Calculated properties

Within PBEsol, CsHNaP in P3m1 is found to have a volume of the conventional unit cell of 105.0 Å³ and a number of atoms in the cell of 4.

chalcopyrite copper gallium diselenide in I-42d was studied in r²SCAN+D3(BJ), where its unit cell volume (Z = 4) equals 343.2 Å³.

C22H19NOSe in P1 was studied in HSE06+D3(BJ), where its unit cell volume equals 443.5 Å³ and its number of atoms in the cell equals 44.

Within PBEsol, InAlAsBi in Pmm2 is found to have a unit cell volume (Z = 1) of 119.2 Å³ and a volume per atom of 29.81 Å³.

Within MACE-MPA-0 (machine-learned potential), MnFe2Ni3 in Pmmm is found to have a conventional cell volume of 69.12 Å³ and a number of atoms in the cell of 6.

Within r2SCAN, BiZr3N2 in P63/mmc is found to have a volume of the conventional unit cell of 191.5 Å³ and a number of formula units Z of 2.

Within r²SCAN+D3(BJ), TeSe2 in R-3m is found to have a unit cell volume (hexagonal axes, 18 atoms) of 496.9 Å³.

Within PBE0, A15 IrTi3 in Pm-3n is found to have a unit-cell volume (Z = 2) of 124.2 Å³.

Within r²SCAN+rVV10, YAcSeS2 in Cmc21 is found to have a volume of the conventional unit cell of 529.2 Å³ and a number of atoms in the cell of 20.

Within PBE, AlInNSb in P3m1 is found to have a cell volume V of 88.84 Å³ and a number of atoms in the cell of 4.

Within r²SCAN+D3(BJ), KLaO6Sn2 in Imm2 is found to have a cell volume V (Z = 2) of 263.3 Å³.

Within r2SCAN, MgCdCu2O4 in Cmmm is found to have a unit cell volume (16 atoms) of 163.1 Å³.

wurtzite cadmium selenide was studied in PBEsol+D3(BJ), where its unit cell volume (4 atoms) equals 108.6 Å³.

Within HSE06+D3, AlF2Br in C2/m is found to have a volume of the conventional unit cell (16 atoms) of 365.5 Å³.

Within r2SCAN, CoPbS2 in P4/nmm is found to have a unit cell volume of 164.0 Å³ and a number of formula units Z of 2.

Within HSEsol, B2 barium selenide is found to have a unit cell volume (2 atoms) of 60.12 Å³.

Within r²SCAN+U, Ca2Ti3O8 in C2/m is found to have a cell volume (26 atoms) of 320.8 Å³.

CGe3Pb2 in Cm was studied in r2SCAN, where its unit cell volume (12 atoms) equals 288.1 Å³ and its volume per atom equals 24.01 Å³.

Within HSE06, Ba2Sn4TlZn3 in P-4m2 is found to have a unit cell volume of 274.8 Å³, a number of atoms in the cell of 10 and a volume per atom of 27.48 Å³.

Within MS-PBEl, BaSr2MgTe4 in P2/m is found to have a volume of the conventional unit cell of 300.0 Å³ and a number of atoms in the cell of 8.

Within PET-MAD-S 1.6 (machine-learned potential), Cl10LiNaSn4 in I422 is found to have a unit cell volume (32 atoms) of 840.6 Å³ and a volume per atom of 26.27 Å³.

Within r²SCAN+rVV10, Ti2PdN in R3m is found to have a unit cell volume (hexagonal axes, Z = 3) of 151.5 Å³.

Rb3Sb2Br9 in P-3m1 was studied in PBEsol, where its volume of the conventional unit cell (14 atoms) equals 499.9 Å³.

Within PET-MAD (a learned potential that was trained on r²SCAN), at its own relaxed structure and not DFT's, δ-AuSn is found to have a cell volume of 91.88 Å³ and a number of formula units Z of 2.